{"compound": "Li₂CaGeO₄", "space_group": "I4̄2m", "system": "Mg_Li center, in the growth that favours it most", "method": "r²SCAN with HSE06 band edges", "formation energy with Fermi level at valence band top (charge +1) [eV]": -2.83, "formation energy with Fermi level at valence band top (charge -1) [eV]": 7.86}
{"compound": "LuBiO₃", "space_group": "C2/c", "system": "Sn_Bi center, in the growth that favours it most", "method": "r²SCAN with HSE06 band edges", "formation energy with Fermi level at valence band top (charge 0) [eV]": 1.99, "formation energy with Fermi level at valence band top (charge -1) [eV]": 4.04}
{"compound": "Ba2MgGa2P4", "space_group": "C2/m", "system": "Ba on Mg's site, in the growth that favours it most", "method": "r²SCAN with HSE06 band edges", "remark": "further charges may be stable", "formation energy with Fermi level at valence band top (charge +2) [eV]": -0.04, "formation energy with Fermi level at valence band top (charge 0) [eV]": 0.92}